First-principles data

With r²SCAN, for the best-conducting or the mean polarisation, we obtain for hexagonal Laves phase YOs2 an energy of the lowest plasmon for the best-conducting or the mean polarisation of 15.61 eV.
With PBE, for the best-conducting or the mean polarisation, we obtain for the Cs-Au-Bi compound CsAu2Bi2 (space group I4/mmm, no. 139) (wavelength: 1550, thickness: 10) an energy of the lowest plasmon for the best-conducting or the mean polarisation of 8.30 eV.
With r²SCAN+rVV10, for the best-conducting or the mean polarisation, we obtain for Li2Ca3N6 (space group P63/mcm) an energy of the lowest plasmon for the best-conducting or the mean polarisation of 3.95 eV.
Calculations on thorium hexaboride (ThB6) (space group Pm-3m, no. 221) with r²SCAN, for the best-conducting or the mean polarisation (remark: above a zero of ε1 at 2.08 eV that is too damped to count) yield an energy of the lowest plasmon for the best-conducting or the mean polarisation of 10.83 eV.